When CdSnO3 [Pnma] is calculated with HSE06, the total magnetic moment per formula unit is 0.00 μB.
We ran HSEsol on TiVI₆ [#162] (remark: other calculations of this phase find no net moment) and found that its total magnetic moment per formula unit is 3.00 μB.
When CsNpTiS₄ [#2] is calculated with r²SCAN+rVV10, the total magnetic moment per formula unit is 0.00 μB.
When Mg₃CrTa₃N₈ [#166] is calculated with r2SCAN, the total magnetic moment per formula unit is 0.00 μB.
We ran r2SCAN on Gd₂ICl₅ [#6] (remark: the magnetic order is undecided) and found that its total magnetic moment per formula unit is 14.0 μB.
When MgSi(OH)6 [R3] is calculated with r²SCAN+D3, the total magnetic moment per formula unit is 0.00 μB.
We ran PBEsol on CuCrSnS₄ [#74] and found that its total magnetic moment per formula unit is 0.00 μB.
When PuIr₂Si₂ [#129] is calculated with PBEsol (remark: not the ground state), the total magnetic moment per formula unit is 5.00 μB.
When TlAg₃VSe₄ [#215] is calculated with r²SCAN+rVV10, the total magnetic moment per formula unit is 0.00 μB.
We ran r2SCAN on cubic perovskite SrRuO₃ and found that its total magnetic moment per formula unit is 2.10 μB.
We ran r2SCAN on FeNbSe4 [P-6m2] (remark: another spin order may be lower) and found that its total magnetic moment per formula unit is 1.95 μB.
When Ba₂AsSe [#141] is calculated with r2SCAN, the total magnetic moment per formula unit is 0.00 μB.